DFT results

VTc (Pm-3m), wavelength: 633, thickness: 10
functional: PBEsol
minimum plasma frequency over polarization directions: 5.73 eV
ratio of the second-largest to the largest principal plasma energy: 1
reflectivity R(λ = 633 nm): 59 %
−ε_1/ε_2 at 633 nm: 0.00
lightness L*: 83
a* (+ red, − green): -2

LiCuMn5Te8 (P3m1), wavelength: 633, thickness: 10
functional: r2SCAN
minimum plasma frequency over polarization directions: 1.21 eV
ratio of the second-largest to the largest principal plasma energy: 1
reflectivity R(λ = 633 nm): 27 %
−ε_1/ε_2 at 633 nm: 0.00
lightness L*: 60
a* (+ red, − green): 0.00

Ir2B3 (P63/mmc), wavelength: 633, thickness: 10
functional: r2SCAN
minimum plasma frequency over polarization directions: 2.13 eV
ratio of the second-largest to the largest principal plasma energy: 1
reflectivity R(λ = 633 nm): 54 %
−ε_1/ε_2 at 633 nm: 0.02
lightness L*: 78
a* (+ red, − green): -1